DFT results

With r2SCAN with HSE06 band edges, we obtain for antisite Zn on the S sublattice (Zn(S)) in Sr2ZnS3 [No. 62] (Wyckoff 4c, x = 0.01, y = 0.25, z = 0.4) a zero phonon line (electron capture at charge +2) of 1.93 eV, a relaxation energy (electron capture at charge +2) of 0.70 eV, a mean phonon energy (electron capture at charge +2) of 24 meV, a lower bound on the Huang Rhys factor (electron capture at charge +2) of 28.5, a classical barrier to nonradiative capture (electron capture at charge +2) of 0.55 eV and an emission peak if radiative (electron capture at charge +2) of 1.23 eV.
Calculations on ScSnO2F [No. 99] with r²SCAN yield a mean Bader charge (Sc) of 2.12 e, a mean Bader charge (Sn) of 1.44 e, a mean Bader charge (O) of -1.37 e and a mean Bader charge (F) of -0.83 e.
Calculations on RbNa2MoF6 [No. 58] with r2SCAN+U yield a volume of 15.7 Å³ per atom.
With r²SCAN, we obtain for Y2ZnGeO6 [No. 5] a density of 5.49 g/cm³, an energy above competing phases of 24 meV/atom and a cohesive energy of 5.91 eV/atom.
Calculations on CaLa3Al8 [No. 156] with PET-MAD-S 1.6 (machine-learned potential) yield an elastic constant C44 of 40.83 GPa, a Poisson's ratio (Hill average) of 0.239, a longitudinal speed of sound in a polycrystal of 4.933 km/s, a transverse speed of sound in a polycrystal of 2.888 km/s and an elastic Debye temperature of 338.3 K.
Calculations on TlCaVF6 [No. 74] with r2SCAN+U yield a hole mass (along b) of 3.1 m_e, a hole mass (along c) of 18 m_e and a hole mass (along a) of 29 m_e.
With r2SCAN+rVV10, we obtain for caoxite (CaC2O4·3H2O) an isochoric specific heat at 298 K of 1.14 J/(g K).
Calculations on ZrIr3B4 [No. 176] with r²SCAN (remark: metallic, and in good metals electrons carry most of the heat) yield a bulk over shear modulus of 2.42, a longitudinal sound speed of 5.65 km/s, a transverse sound speed of 2.92 km/s, a mean sound speed of 3.27 km/s, a Debye temperature of 437 K and a minimum lattice thermal conductivity of 1.3 W/(m K).